First-principles data

cubic MgAl₂O₄(100)/tetragonal Ba₂SnO₄(001) by r2SCAN+rVV10 => shortest distance across 1.81 Å
α-V₂C(110)/cubic TiCoSb(110) by r2SCAN+rVV10 => shortest distance across 2.17 Å, interface dipole -0.17 eV
cubic RuAl(110)/cubic PbSe(100) by r2SCAN+rVV10 => shortest distance across 2.48 Å
tetragonal Ta₃B₂(100)/cubic Rb₂Te(110) by r2SCAN+rVV10 => shortest distance across 2.82 Å, interface dipole 2.01 eV
CsCl-type PrCd(111)/rhombohedral MgB₉N(0001) by r2SCAN+rVV10 => shortest distance across 2.57 Å, interface dipole -1.22 eV
P63/mmc Pm(0001) on P-3m1 SrMg2Sb2(0001) by r2SCAN+rVV10 => shortest distance across 3.11 Å, interface dipole 0.24 eV
tetragonal ZrSiS(001)/tetragonal ZnSnP₂(100) by r2SCAN+rVV10 => shortest distance across 2.17 Å, interface dipole 0.482 eV
cubic Laves phase PrPt₂(110)/cubic Li₃Sb(110), fit 2 by r2SCAN+rVV10 => shortest distance across 2.49 Å, interface dipole 0.176 eV